DFT results

formula, space group, measured, theory, electronic specific heat coefficient [mJ/(mol K²)]
Ti₂AlC MAX phase, -, "Sommerfeld coefficient = 4.6 mJ/(mol K²) (MAX phase, low-temperature heat capacity)", PBEsol+DMFT, 3.420
Cu5NiSb2, I4/mmm, -, PBEsol+DMFT, 8.984